First-principles data

DFT (PBEsol) run on Ca2Ir4LiSi3 (P-4m2) finished: unit cell volume (Z = 1) = 163.4 Å³
DFT (r2SCAN) run on CaLaRuNi (Amm2) finished: unit cell volume (Z = 2) = 186.7 Å³, volume per atom = 23.33 Å³
PET-OMat-S (machine-learned potential) run on C3CoN3Sr3 (P63/m) finished: unit cell volume = 363.2 Å³, number of formula units Z = 2, volume per atom = 18.16 Å³
DFT (PBEsol) run on UPdBi2 (P4/nmm) finished: unit cell volume = 190.9 Å³, number of atoms in the cell = 8
DFT (PBEsol) run on CoTi (P-6m2) finished: unit cell volume (Z = 1) = 26.00 Å³, volume per atom = 13.00 Å³
DFT (r2SCAN) run on orthorhombic gadolinium chromite finished: unit cell volume (20 atoms) = 223.0 Å³, volume per atom = 11.15 Å³
r2SCAN+rVV10 run on FeO6SbSr2 (Fm-3m) finished: unit cell volume = 495.2 Å³, number of formula units Z = 4
PET-OMAD-S (machine-learned potential) run on CsLuTe2 (R-3m) finished: unit cell volume (hexagonal axes, 12 atoms) = 443.4 Å³, volume per atom = 36.95 Å³
DFT (PBE) run on Li2Pd (P6/mmm) finished: unit cell volume (Z = 1) = 42.64 Å³
DFT (r2SCAN) run on CsSbO2 (C2/c) finished: unit cell volume = 385.4 Å³, number of formula units Z = 4, volume per atom = 24.09 Å³
DFT (r2SCAN) run on CoTi2WN5 (P3m1) finished: unit cell volume = 94.41 Å³, number of formula units Z = 1, volume per atom = 10.49 Å³
HSE06+D3 run on AgAlCs4Ge2Se8 (C2) finished: unit cell volume (Z = 2) = 953.6 Å³, volume per atom = 29.80 Å³
DFT (r2SCAN) run on C3Hf2NNb2 (Pmmm) finished: unit cell volume (Z = 1) = 93.68 Å³
DFT (r2SCAN) run on Ag2BeS4Sn (I-4) finished: unit cell volume = 339.7 Å³, number of atoms in the cell = 16
PBEsol+D3 run on zinc-blende InP (F-43m) finished: unit cell volume (8 atoms) = 202.7 Å³
DFT (r2SCAN) run on GaNi2Y2 (Immm) finished: unit cell volume = 183.6 Å³, number of formula units Z = 2, volume per atom = 18.36 Å³